Computed values

trigonal NbWS₂Se₂ (#156), I-on-Se substitution (site 3 of 4), site fraction 1/16 | rVV10 | density of states within about 0.4 eV of the Fermi level: 0.366 states/eV per atom
NiMn(PO4)2 (P21/m) | r2SCAN+U shifted to the HSE06 gap | theoretical onset above band gap: 0.04 eV | onset of direct absorption at 10 per μm: 2.37 eV | direct absorption at 589 nm: 1.6 per μm | efficiency of an ideal solar cell 0.5 μm thick by direct absorption: 20.4 %
tetragonal ordered Hf₀.₂₅Zr₀.₇₅O₂ (#121), (100)-plane biaxial strain: -0.75% | GGA-PBEsol | onset of strong absorption (10 per μm): 4.497 eV | reflectance at 589 nm: 17.65 % | refractive index at 589 nm: 2.449 | extinction coefficient at 589 nm: 0.000 | refractive index at 193 nm: 2.688 | extinction coefficient at 193 nm: 0.997
orthorhombic Sc₃Pd₄Al₄ (#71) | r²SCAN | colour CIELAB (L*): 81 | colour CIELAB (a*): 0.00 | colour CIELAB (b*): 8 | colour CIELAB (C*): 8
tetragonal Nb₄Co₄Si₇ (#139) | r²SCAN | states at the Fermi level: 0.50 per eV per atom
rhombohedral NaTmS₂ (#166), (10-11) face, top layer half a plane of Na, then S | r²SCAN | surface energy: 0.8 J/m²
zinc-blende ZnO, (110)-plane biaxial strain: +1.6% | HSE | theoretical band gap: 2.1 eV [experimental value: unstrained ZnO (zinc blende, F-43m): band gap 3.27 eV]
SnNS (P21/c), electrons | r2SCAN+SOC | highest power factor over relaxation time (with a coefficient of at least 100 microvolt per K, 300 K): 16 ×10¹⁰ W/(m K² s)
tetragonal Nb₂MoSb₃Te₄ (#121) | r2SCAN+rVV10 | net moment: 0.0 μB per atom
orthorhombic Cs₂TlSb (#44) | r2SCAN+rVV10 | hole mass (along c): 0.64 m_e | hole mass (along a): 0.84 m_e | hole mass (along b): 3.5 m_e
monoclinic Ga₂Al₂N₃As (#8), neutral Ga-site vacancy (site 4 of 4), supercell size: 32 atoms, reference: pure elements | vdW-DF2 (remark: doubtful: it includes the strain energy of another functional's geometry) | defect formation energy: -1.6 eV
rhombohedral Sr₇Hf(BO₃)₆ (#148), holes in the valence band | r2SCAN+SOC (remark: The holes are so heavy that they may hop rather than move in bands, which the calculation assumes) | highest power factor over relaxation time (300 K): 7.9 ×10¹⁰ W/(m K² s) | highest power factor over relaxation time (600 K): 8.4 ×10¹⁰ W/(m K² s) | highest power factor over relaxation time (900 K): 8.3 ×10¹⁰ W/(m K² s)
monoclinic BaGeSiS₄ (#11), Ge-site vacancy | DD-RSH-CAM | transition level above valence band (+2/0): 1.13 eV | transition level below conduction band (+2/0): 2.87 eV | transition level above valence band (0/-2): 1.72 eV | transition level below conduction band (0/-2): 2.28 eV
a-AlHfOxNy (Al:Hf = 56:44, O:N = 55:45) | r2SCAN+rVV10 (remark: a learned potential made the glass) | density: 6.75 g/cm³
monoclinic ZrO2 (P21/c), Cl on O's site next to F on O's site | HSE | net spin moment (charge +4): 0 μB | net spin moment (charge +2): 0 μB | net spin moment (charge +1): 1 μB | net spin moment (charge 0): 0 μB | net spin moment (charge -2): 0 μB
trigonal TlNpTiO₆ (#149) | r2SCAN shifted to the HSE06 gap | theoretical onset above band gap: 0.06 eV | onset of direct absorption at 10 per μm: 3.08 eV | direct absorption at 589 nm: 0.00 per μm | efficiency of an ideal solar cell 0.5 μm thick by direct absorption: 13.5 %
CaMg2Au4 (I4/mmm) | r²SCAN | permittivity at 633 nm (ε1): -4.5 | permittivity at 633 nm (ε2): 21
trigonal Ga₆N₅P (#157) | r²SCAN | energy of formation: -0.5 eV per atom
triclinic RhIrSe₆ (#2) | r²SCAN | reflectance (450 nm): 47 % | reflectance (550 nm): 48 % | reflectance (633 nm): 49 % | reflectance (650 nm): 49 %
CuGaW2O6 (R3) | MS0 | density of states within about 0.2 eV of the Fermi level: 0.513 states/eV per atom
tetragonal Ca₂CuIn₆Sn₂ (#123) | r²SCAN | field gradient Vzz (Ca): 0.87 ×10²¹ V/m² | field gradient's asymmetry (Ca): 0.00 | quadrupole coupling size (Ca): 0.855 MHz | highest NQR line (Ca): 0.183 MHz | field gradient Vzz (Cu): 0.30 ×10²¹ V/m² | field gradient's asymmetry (Cu): 0.00
hexagonal Y₂Co₇B₃ (#191), (10-12) face | r²SCAN | work function: 3.7 eV
Ba2Cd(HPO4)2(H2PO4)2 (P21/c), (011) surface, ending in BaHO2 over HO | r²SCAN | outer atoms move out from slab middle (O): -0.02 Å | outer atoms move out from slab middle (H): -0.98 Å | outer atoms move out from slab middle (Ba): -0.29 Å
monoclinic Ba₃Sr₂Co₂N₄ (#14), temperature: 300 | Boltzmann equation in r2SCAN (remark: without scattering by spins) | mean lattice thermal conductivity at 300 K by the Boltzmann equation in r2SCAN: 0.81 W/(m K) | lattice thermal conductivity in its worst direction at 300 K by the Boltzmann equation in r2SCAN: 0.71 W/(m K) | ratio of the best direction's lattice thermal conductivity to the worst's at 300 K by the Boltzmann equation in r2SCAN: 1.33